DFT results

BaIrCuGa2 (P4/mmm); r2SCAN; hull distance: 75 meV atom⁻¹; crystal binding energy relative to isolated atoms: 4.17 eV atom⁻¹; DOS(EF): 0.30 per eV per atom; bare linear specific-heat coefficient γb: 3.50 mJ/(mol K²); mass density: 7.77 g cm⁻³; ΔHf (incl. SOC): -0.420 eV atom⁻¹